* HfFe5 (space group F-43m): PET-OMat-S (machine-learned potential) average volume per atom 12.9 Å^3/atom
* V8Ga (space group Fmmm): r2SCAN crystal density 6.47 g/cc